crystal  symmetry  functional  remark  result
D022 TiAl3  I4/mmm  PET-OMAD-S (machine-learned potential)  -  volume of the unit cell 124.8 Å³; number of formula units Z 2
monoclinic Tl5U2Br12  C2/m, #12  r2SCAN+U  -  volume of the unit cell 1544 Å³; number of atoms in the cell 38; volume per atom 40.64 Å³
MgVSi2O6  C2/c  r2SCAN+U  -  cell volume (40 atoms) 443.6 Å³
orthorhombic WMoS6  Amm2, #38  vdW-DF-cx  -  unit cell volume 325.6 Å³; number of atoms in the cell 16
rhombohedral LaB3C3  R3m, #160  PET-OMat-S (machine-learned potential)  doubtful: it relaxed to a cell whose proportions differ from the given one's by over 8%  unit cell volume (hexagonal axes) 214.5 Å³; number of formula units Z 3
orthorhombic Ti3NbC2N2  Cmmm, #65  GFN1-xTB (tight binding)  -  volume of the conventional unit cell 144.0 Å³; number of formula units Z 2
Y8AsP3S4  R-3m  r²SCAN  -  unit-cell volume (hexagonal axes, 48 atoms) 1071 Å³
hexagonal ErHf  P-6m2, #187  PBEsol  -  unit cell volume 48.29 Å³; number of formula units Z 1; volume per atom 24.15 Å³